DFT results

When intermetallic TiMnRuSn in F-43m is calculated with MACE-MPA-0 (machine-learned potential), the conventional cell volume (16 atoms) is 244.1 Å³.
We ran r2SCAN on Hf24VGe15 (hafnium vanadium germanide) in Imm2 and found that its conventional cell volume (80 atoms) is 1505 Å³.
When berlinite (AlPO4) is calculated with SevenNet-0 (machine-learned potential), the conventional cell volume is 247.9 Å³ and the number of atoms in the cell is 18.
When C15H14N4O in P2_1 is calculated with r2SCAN+rVV10, the conventional cell volume is 654.8 Å³ and the number of atoms in the cell is 68.
We ran PBEsol on Sn in P4_32_12 and found that its conventional cell volume (12 atoms) is 351.2 Å³.
When intermetallic InMnSn in P4/nmm is calculated with BEEF-vdW, the conventional cell volume is 135.7 Å³ and the number of formula units Z is 2.
We ran r2SCAN on Ga2V2O7 (gallium vanadium oxide) in C2/m and found that its conventional cell volume (22 atoms) is 253.9 Å³.
We ran r2SCAN on La3In5O12 (lanthanum indium oxide) in Ia-3d and found that its conventional cell volume is 2390 Å³ and its number of formula units Z is 8.
We ran r2SCAN on NaNbO3 in Pna21 and found that its conventional cell volume (20 atoms) is 236.8 Å³.
When intermetallic PdPt4 in C2/m is calculated with EAM (force field), the conventional cell volume (10 atoms) is 149.3 Å³.
When YSc4N5 (yttrium scandium nitride) in I4/m is calculated with PET-MAD-S 1.6 (machine-learned potential), the conventional cell volume (20 atoms) is 239.7 Å³.
We ran PET-OMat-S (machine-learned potential) on Ti2CdN in Cmcm and found that its conventional cell volume (16 atoms) is 230.2 Å³.